Computed values

VZn [P4/mmm] / DFT-r2SCAN / highest spin moment in any atom-centred sphere 1.63 μB
Ba2Fe7O18 [P-1] / r²SCAN+U / highest spin moment in any atom-centred sphere 3.23 μB
GeV4S8 [I-4m2] / DFT-r2SCAN / highest spin moment in any atom-centred sphere 1.38 μB / ΔE (lowest non-altermagnetic order minus lowest altermagnetic order) -9.6 meV per magnetic atom [measured: GeV4S8 (F-43m): ordered moment = 0.5 μB (for V, neutron diffraction)]
La2Cr2Si2N [C2/m] / DFT-r2SCAN / highest spin moment in any atom-centred sphere 2.40 μB
ScHfAl2 [Cmmm] / DFT-r2SCAN / highest spin moment in any atom-centred sphere 0.31 μB
Rb2BaFeO4 [I-4] / r²SCAN+U / highest spin moment in any atom-centred sphere 3.07 μB
UNi2Si2 [I4/mmm] / DFT-r2SCAN / highest spin moment in any atom-centred sphere 2.13 μB
Cu2FeAsO6 [P1] / r²SCAN+U / highest spin moment in any atom-centred sphere 3.91 μB
Sr2RhF8 [C2/m] / DFT-r2SCAN / highest spin moment in any atom-centred sphere 0.56 μB
MnIn2CrO6 [P1] / r²SCAN+U / highest spin moment in any atom-centred sphere 3.40 μB
CsAgPuTe3 [Cmcm] / r²SCAN+rVV10 / highest spin moment in any atom-centred sphere 4.58 μB / ΔE (lowest non-altermagnetic order minus lowest altermagnetic order) -10 meV per magnetic atom
CoRh5Ga4 [P4/mmm] / DFT-r2SCAN / highest spin moment in any atom-centred sphere 2.29 μB
Cs2Li2CoO4 [P-1] / r²SCAN+U / highest spin moment in any atom-centred sphere 2.95 μB
Ti3O5 [C2/m] / r²SCAN+U / highest spin moment in any atom-centred sphere 0.60 μB
GdAuTe2 [P-42_1m] / r²SCAN+rVV10 / highest spin moment in any atom-centred sphere 7.02 μB / ΔE (lowest non-altermagnetic order minus lowest altermagnetic order) -1.8 meV per magnetic atom
Ti2AuZn [Pmmm] / DFT-r2SCAN / highest spin moment in any atom-centred sphere 0.77 μB